Calculated properties

Formula, Symmetry, Case, Theory, Remark, Result
Cu₃PSe₃S, Cm, hole carriers, HSE06+SOC, -, highest power factor normalised by the relaxation time at room temperature 15 ×10¹⁰ W/(m K² s); highest power factor normalised by the relaxation time at 600 K 52 ×10¹⁰ W/(m K² s); highest power factor normalised by the relaxation time at 900 K 86 ×10¹⁰ W/(m K² s)
YScO₂Te, P2₁/m, -, DFT (r2SCAN), -, Y 4d PDOS per atom integrated over occupied states 1.4; occupied Y 4d band centre relative to the VBM -4.34 eV; Sc 3d PDOS per atom integrated over occupied states 1.3; occupied Sc 3d band centre relative to the VBM -4.38 eV; O 2p PDOS per atom integrated over occupied states 4.9; occupied O 2p band centre relative to the VBM -4.64 eV
Zr₄GeP, P4/mcc, -, DFT (r2SCAN), -, mean Bader effective charge QB of Zr 0.80 e; mean Bader effective charge QB of Ge -1.56 e; mean Bader effective charge QB of P -1.65 e
intermetallic Y₃Rh₄In, R3̄m, -, DFT (r2SCAN), -, unscreened free-carrier plasma energy ħω_p 3.76 eV; energy of the lowest-lying plasmon 11.85 eV; localized surface plasmon resonance quality factor −ε1/ε2 at 633 nm 0.27; solar absorptance αs (opaque) 43 %; T_lum (film thickness 10 nm) 40 %; hyperbolic bandwidth 0.00 eV
bismuth nickel scandium oxide BiNi₂ScO₆, R3, -, r²SCAN+U, -, upper limit of the phonon spectrum 642 cm-1; highest zone-centre LO frequency 634 cm-1; average phonon frequency ⟨ω⟩ 343 cm-1; Debye temp. (from avg. phonon frequency) 657 K; largest gap in the phonon spectrum 24 cm-1; vibrational zero-point energy 63.7 meV atom⁻¹
intermetallic Ag₆AuZn₂, C2/m, -, DFT (r2SCAN), "metallic, and in good metals electrons carry most of the heat", K/G 4.38; vl 3.57 km s⁻¹; transverse wave speed cT 1.49 km s⁻¹; mean sound velocity vm 1.69 km s⁻¹; θ_Debye 197 K; minimum lattice thermal conductivity κ_min 0.56 W/m·K
La₃CBi(0 2 1) surface, Cmmm, -, DFT (r2SCAN), -, surface energy σ 0.66 J/m^2
YRh2, Fd-3m, -, DFT (r2SCAN), -, Y 4d PDOS per atom integrated over occupied states 2.0; occupied Y 4d band centre relative to EF -2.58 eV; Rh 4d PDOS per atom integrated over occupied states 8.3; occupied Rh 4d band centre relative to EF -2.59 eV
iron rhodium oxide FeRhO₄, Cmmm, -, DFT (r2SCAN), -, mass density 6.22 g/cc; cohesive energy of the solid 4.71 eV per atom
palladium bismuth antimonide PdBiSb, P2₁3, -, hybrid DFT (HSE06), -, bandgap calculated with spin–orbit coupling (SOC) 0.00 eV
Ti2PtAu, P4/mmm, -, DFT (r2SCAN), -, modulus of the Ti atomic spin moment with SO coupling 0.71 μ_B
nickel gold silicide Ni₃AuSi₆, R3̄m, -, DFT (r2SCAN), -, phonon free energy at 50 K 49 meV atom⁻¹; phonon free energy at 100 K 47 meV atom⁻¹; phonon free energy at 200 K 35 meV atom⁻¹; phonon free energy at 298 K 15 meV atom⁻¹; phonon free energy at 600 K -88 meV atom⁻¹; phonon free energy at 1000 K -282 meV atom⁻¹